Calculated properties

- TaNbW (Fmm2): Eliashberg theory (on r²SCAN's linear response, with PBEsol's spin-orbit correction) γ (r2SCAN, with SOC correction if any) 10.54 mJ/(mol K²), T$_c$ (anisotropic Eliashberg, r2SCAN, any SOC correction included) 2.9 K, r2SCAN e-ph coupling parameter λ (incl. SOC correction, if any) 0.61, T$_c$ (iso. Eliashberg, r2SCAN, incl. any SOC correction) 2.6 K, relative spread of the superconducting gap over the Fermi surface (r2SCAN, with any SOC correction) 48 %, London magnetic penetration depth of the defect-free crystal (r2SCAN plus any SOC correction) 34 nm